Ti10Si3As3 (space group P-62m) by r²SCAN → interband ε2 (0.5 eV) 62, interband ε2 (0.75 eV) 40, interband ε2 (1 eV) 33, interband ε2 (1.25 eV) 32, interband ε2 (1.5 eV) 29, interband ε2 (2 eV) 18
C<sub>2</sub>H<sub>12</sub>FeN<sub>10</sub>O<sub>6</sub> (space group P-1) by r²SCAN+rVV10 → interband ε2 (0.5 eV) 0.40, interband ε2 (0.75 eV) 0.13, interband ε2 (1 eV) 0.01, interband ε2 (1.25 eV) 0.00, interband ε2 (1.5 eV) 0.00, interband ε2 (2 eV) 0.00
ZrTa2 (space group Fd-3m) by r²SCAN → interband ε2 (3 eV) 23, interband ε2 (5 eV) 11
SnMg (space group C2/m) by r²SCAN → interband ε2 (3 eV) 15, interband ε2 (5 eV) 2.8
Cu<sub>2</sub>NiMn (space group I4/mmm) by r²SCAN → interband ε2 (0.5 eV) 14, interband ε2 (0.75 eV) 17, interband ε2 (1 eV) 14, interband ε2 (1.25 eV) 21, interband ε2 (1.5 eV) 20, interband ε2 (2 eV) 22
Zn<sub>5</sub>AgCu<sub>4</sub> (space group P4/mmm) by r²SCAN → interband ε2 (3 eV) 12, interband ε2 (5 eV) 4.6
Y2MgAl3 (space group P63/mmc) by r²SCAN → interband ε2 (0.5 eV) 48, interband ε2 (0.75 eV) 42, interband ε2 (1 eV) 28, interband ε2 (1.25 eV) 22, interband ε2 (1.5 eV) 24, interband ε2 (2 eV) 24
CuPtSi (space group Pnma) by r²SCAN → interband ε2 (3 eV) 11, interband ε2 (5 eV) 8.9
Al<sub>2</sub>Ni<sub>2</sub>Ba (space group P4/nmm) by r²SCAN → interband ε2 (0.5 eV) 71, interband ε2 (0.75 eV) 42, interband ε2 (1 eV) 33, interband ε2 (1.25 eV) 22, interband ε2 (1.5 eV) 16, interband ε2 (2 eV) 13
Os<sub>2</sub>YSi<sub>2</sub> (space group I4/mmm) by r²SCAN → interband ε2 (3 eV) 10, interband ε2 (5 eV) 11
NbW2 (space group P-3m1) by r²SCAN → interband ε2 (0.5 eV) 35, interband ε2 (0.75 eV) 31, interband ε2 (1 eV) 29, interband ε2 (1.25 eV) 32, interband ε2 (1.5 eV) 29, interband ε2 (2 eV) 22
Nb4C2SbP (space group P-6m2) by r²SCAN → interband ε2 (3 eV) 13, interband ε2 (5 eV) 12
Zn<sub>3</sub>AuNi (space group P2<sub>1</sub>/m) by r²SCAN → interband ε2 (3 eV) 15, interband ε2 (5 eV) 5.9
Zn<sub>7</sub>Ni<sub>2</sub>Ca<sub>3</sub> (space group R-3m) by r²SCAN → interband ε2 (3 eV) 7.1, interband ε2 (5 eV) 4.7
Ca2LuSe3 (space group P-3m1) by r²SCAN → interband ε2 (0.5 eV) 0.00, interband ε2 (0.75 eV) 1.7, interband ε2 (1 eV) 19, interband ε2 (1.25 eV) 5.0, interband ε2 (1.5 eV) 2.2, interband ε2 (2 eV) 0.68
ScY<sub>2</sub>LaTe<sub>4</sub> (space group P2/m) by r²SCAN+rVV10 → interband ε2 (3 eV) 2.8, interband ε2 (5 eV) 8.6
AlSrGe (space group P-6m2) by r²SCAN → interband ε2 (0.5 eV) 0.00, interband ε2 (0.75 eV) 0.85, interband ε2 (1 eV) 20, interband ε2 (1.25 eV) 10, interband ε2 (1.5 eV) 5.9, interband ε2 (2 eV) 6.7
Bi<sub>4</sub>AlSr<sub>4</sub> (space group P4<sub>2</sub>/nmc) by r²SCAN+rVV10 → interband ε2 (3 eV) 11, interband ε2 (5 eV) 8.3
Pd5Cu3 (space group Cmmm) by r²SCAN → interband ε2 (0.5 eV) 54, interband ε2 (0.75 eV) 38, interband ε2 (1 eV) 33, interband ε2 (1.25 eV) 28, interband ε2 (1.5 eV) 24, interband ε2 (2 eV) 17
ScY<sub>3</sub>Sr<sub>3</sub>S<sub>8</sub> (space group R-3m) by r²SCAN → interband ε2 (0.5 eV) 6.1, interband ε2 (0.75 eV) 2.2, interband ε2 (1 eV) 1.2, interband ε2 (1.25 eV) 0.77, interband ε2 (1.5 eV) 0.29, interband ε2 (2 eV) 0.48
Sr2Mg5As3N2 (space group I4/mmm) by r²SCAN → interband ε2 (0.5 eV) 18, interband ε2 (0.75 eV) 9.5, interband ε2 (1 eV) 5.4, interband ε2 (1.25 eV) 2.8, interband ε2 (1.5 eV) 1.7, interband ε2 (2 eV) 0.93
PdIr<sub>4</sub>La<sub>2</sub>Ge<sub>3</sub> (space group P-4m2) by r²SCAN → interband ε2 (3 eV) 13, interband ε2 (5 eV) 8.0
Sn<sub>3</sub>AlSr<sub>4</sub> (space group Pmm2) by r²SCAN → interband ε2 (3 eV) 11, interband ε2 (5 eV) 5.4
Sr3Rh7P2 (space group R-3m) by r²SCAN → interband ε2 (3 eV) 11, interband ε2 (5 eV) 6.5